Simulation summary

According to r²SCAN, Ge1 Ru1 V2 (space group Ama2) has a mean Bader charge on vanadium atoms of 0.81 e, a mean Bader charge on ruthenium atoms of -0.89 e and a mean Bader charge on germanium atoms of -0.73 e.

At the r²SCAN+rVV10 level, C5H10N3O4P (space group P-1) shows a K0 of 19 GPa.

According to vdW-DF3-opt2, IrAs3 (space group Im-3) has a calculated E_gap of 0.0 eV.

According to r²SCAN, As5 Ba2 Cu6 (space group I4/mmm) has a ΔHf of -0.5 eV atom⁻¹.

According to HSE, Cd2 Se1 Te1 (space group R-3m) has a near-Fermi-level density of states (DOS, window half-width ≈ 0.2 eV) of 0.150 states/eV per atom.

According to r²SCAN+rVV10, F-43m BeTe(110) on I-42d ZnSnP2(110), fit 3 (remark: this method missed its lab check) has a barrier height for holes going from BeTe to ZnSnP2 of 0.01 eV and a barrier height for electrons going from ZnSnP2 to BeTe of 0.75 eV.

According to r²SCAN, Ga1 V7 (space group I4/mmm) has a NN V–V separation of 2.55 Å and a distance between the nearest vanadium and gallium atoms of 2.65 Å.

According to r²SCAN + SOC, electrons in Ga1 O3 Sc1 (space group R-3) has a thermopower at 600 K for a doping level of 1e+18 cm⁻³ of -834 μV/K, a thermopower at 600 K for a doping level of 1e+19 cm⁻³ of -636 μV/K, a thermopower at 600 K for a doping level of 1e+20 cm⁻³ of -437 μV/K and a thermopower at 600 K for a doping level of 1e+21 cm⁻³ of -238 μV/K.

According to r²SCAN, MgNi2-type ScFe2 has an elastic shear modulus of 61.4 GPa, an E-modulus of 156 GPa, a Poisson coefficient of 0.27, a ρ of 5.96 g cm⁻³, a modulus of hydrostatic compression of 115 GPa and a universal elastic anisotropy (AU) of 0.10.

At the r²SCAN + SOC level, RbOCN (rubidium cyanate) (space group Ima2) shows a valence-band spin splitting of 0.00 meV and a SOC-induced conduction-band spin splitting of 0.00 meV.

At the r²SCAN level, Ag1 F12 Rb4 Zn3 (space group Im-3m) shows a 450 nm reflectance of 3 %, a 550 nm reflectance of 3 %, a 633 nm reflectance of 3 % and a 650 nm reflectance of 4 %.

At the r²SCAN + SOC level, holes in Au1 Sn1 Y1 (space group P63mc) (remark: The undoped crystal's own electrons and holes change the coefficient by 10 μV/K or more up to 10²⁰ per cm³ at 300 K, up to 10²⁰ at 600 K and up to 10²⁰ at 900 K, and the second set's often at heavier doping and lower temperature too. Those values, of which some even have their sign reversed, hang on the overlap, and on giving electrons and holes the same relaxation time. r2SCAN can close a real gap. HSE06 gives these bands no gap) shows a thermopower at 300 K for a doping level of 1e+18 cm⁻³ of -17 μV/K, a thermopower at 300 K for a doping level of 1e+19 cm⁻³ of -17 μV/K, a thermopower at 300 K for a doping level of 1e+20 cm⁻³ of -11 μV/K and a thermopower at 300 K for a doping level of 1e+21 cm⁻³ of 3 μV/K.

At the r²SCAN+rVV10 shifted to the HSE06 gap level, Np1 Rb4 S8 Sm3 (space group R-3m) (remark: 4f levels left out) shows a calculated absorption edge offset above Eg of 0.05 eV, a photon energy hν at the 10 per micron onset of direct absorption of 4.16 eV, a direct absorption coefficient at 589 nm of 3.3 per μm and a theoretical maximum power conversion efficiency of a 0.5 μm thick solar cell from direct absorption of 24.1 %.

At the r²SCAN level, Sn3SiGe (space group Imma) shows a cell volume per atom of 29 A^3/atom.

At the r²SCAN + SOC level, Ni2 S2 Tl1 (space group I4/mmm) shows a Ni orbital moment for magnetization along the c axis of 0.093 Bohr magnetons, a S orbital moment for magnetization along the c axis of -0.005 Bohr magnetons, a Ni orbital magnetic moment (spin quantization axis along a) of 0.052 Bohr magnetons and a S orbital magnetic moment (spin quantization axis along a) of -0.001 Bohr magnetons.

According to r²SCAN+D3(BJ), As1 Bi3 Se2 Te4 (space group Cm) has a d_avg (Bi site to first-shell neighbours) of 3.044 Å.

At the r²SCAN+rVV10 and r²SCAN level, IrSF (space group P3m1) shows a wavenumber of the most intense infrared band of 249 cm^-1, a maximum IR mode intensity of 831 km/mol, a total integrated IR intensity of 1065 km/mol and a highest polar LO phonon frequency of 473 cm^-1.

At the HSE06 + SOC level, holes in LaPdSbO6 (space group P312) shows a thermopower at 900 K for a doping level of 1e+18 cm⁻³ of 847 μV/K, a thermopower at 900 K for a doping level of 1e+19 cm⁻³ of 649 μV/K, a thermopower at 900 K for a doping level of 1e+20 cm⁻³ of 451 μV/K and a thermopower at 900 K for a doping level of 1e+21 cm⁻³ of 255 μV/K.

According to r²SCAN shifted to the HSE06 gap, Cs2RbRhF6 (space group Fm-3m) has a photon energy hν at the 10 per micron onset of direct absorption of 8.07 eV, a direct absorption coefficient at 589 nm of 0.00 per μm and a theoretical maximum power conversion efficiency of a 0.5 μm thick solar cell from direct absorption of 0.0 %.

At the r²SCAN level, B2 Pt5 (space group C2/c) shows a N_5d(EF) of Pt in states/(eV·Pt atom) of 0.30 and a N_2p(EF) of B in states/(eV·B atom) of 0.16.

According to r²SCAN, Be2 K2 O15 Si6 (space group Cmc21) has a largest component of the Pockels tensor of 0.20 pm/V, a (n³r)_max of 0.71 pm/V and a largest n³r divided by the dielectric constant along the field of 0.15 pm/V.

According to r²SCAN, Mg2 Ni1 (space group I4/mmm) has an average Bader volume per Mg atom of 7.6 Å³ and an average Bader volume per Ni atom of 34.3 Å³.

According to r²SCAN, MgS2O7 (space group P-1) has a stiffness matrix element C44 of 27.0 GPa, a stiffness matrix element C55 of 34.8 GPa, a stiffness matrix element C66 of 18.1 GPa, a stiffness matrix element C14 of -1.1 GPa, a stiffness matrix element C15 of 0.7 GPa and a stiffness matrix element C16 of -11.6 GPa.

At the PBEsol+U level, Cs3RbCu2P2 (space group Pm) shows a calculated E_gap of 1.0 eV.

According to r²SCAN, Dy2O2(SO4) (space group C2/c) (at 300 K) has a median speed of the phonons responsible for heat conduction along the hardest heat-flow direction of 1.6 km/s and a median τ of heat-carrying phonons along the direction of lowest κ of 6.8 ps.

According to r²SCAN, Ba1 P1 Sn1 (space group P4/nmm) has a ρ of 4.86 g cm⁻³, an energy above the lowest-energy combination of other phases of 27 meV atom⁻¹, a cohesive energy Ec of 3.76 eV atom⁻¹ and a density of states at the Fermi energy of 0.35 per eV per atom.

According to HSE, Dy2 Er1 Li3 Se6 (space group C2/m) (remark: 4f levels left out) has a calculated lowest direct bandgap of 2.97 eV.

According to r²SCAN+rVV10, Si0.66Ca0.34O1.23N0.29 glass (remark: a learned potential made the glass) has a Cahill-Watson-Pohl minimum thermal conductivity at T = 300 K of 1.1 W/(m·K), a Cahill minimum lattice thermal conductivity κ_min at high temperature of 1.3 W/(m·K), a vL of 6.41 km/s and a shear wave velocity of 3.54 km/s.

At the r²SCAN level, Al2 In3 Sr3 (space group Cmcm) shows a Fermi-level density of states of 0.28 per eV per atom.

At the DFT-LDA level, a Si-for-Al substitution in LaAlGe (lanthanum aluminum germanide) (space group P63/mmc) (on 1 of 12 sublattice sites) (remark: doubtful: it includes the strain energy of another functional's geometry) shows a substitutional energy of 0.4 eV.

According to r²SCAN+rVV10 shifted to the HSE06 gap, C10H14CuIS2 (space group C2/m) has a photon energy hν at the 1 per micron onset of direct absorption of 3.29 eV, a calculated absorption edge offset above Eg of 0.05 eV, a photon energy hν at the 10 per micron onset of direct absorption of 5.10 eV, a direct absorption coefficient at 589 nm of 0.00 per μm and a theoretical maximum power conversion efficiency of a 0.5 μm thick solar cell from direct absorption of 2.1 %.

According to r²SCAN, Al1 Bi1 O6 Ru1 (space group P42nm) has a TN of 65 K, a MFA critical temperature Tc of 90 K, a Weiss temperature of -44 K, a magnon band width of 39 meV, a largest spin-wave velocity of 13 km/s and a minimum spin-wave velocity of 6.1 km/s.